Simulation summary

Zr$_2$BeP (P2$_1$/m) was studied in DFT-r2SCAN, where its energy above hull equals 0.0 meV/atom, its cohesive energy equals 5.68 eV/atom, its states at Fermi level equals 0.47 per eV per atom, its unenhanced Sommerfeld coefficient equals 4.44 mJ/(mol K²) and its density equals 5.75 g/cm³.
Within DFT-r2SCAN, TiMo2CoP4 (P-3m1) is found to have an energy above hull of 41 meV/atom, a cohesive energy of 5.07 eV/atom, a states at Fermi level of 0.56 per eV per atom, an unenhanced Sommerfeld coefficient of 10.56 mJ/(mol K²) and a density of 6.29 g/cm³.
Within DFT-r2SCAN, In6GaSn2 (C2/m) is found to have a cohesive energy of 2.57 eV/atom, a states at Fermi level of 0.39 per eV per atom, an unenhanced Sommerfeld coefficient of 8.19 mJ/(mol K²), a density of 7.07 g/cm³ and a formation energy with spin-orbit coupling of 0.074 eV/atom.
Within r2SCAN+U, BaMnGaF$_7$ (C2/c) is found to have a vibrational entropy (50 K) of 26 J/(mol K), a vibrational entropy (100 K) of 80 J/(mol K), a vibrational entropy (200 K) of 184 J/(mol K), a vibrational entropy (298 K) of 264 J/(mol K), a vibrational entropy (600 K) of 425 J/(mol K) and a vibrational entropy (1000 K) of 549 J/(mol K).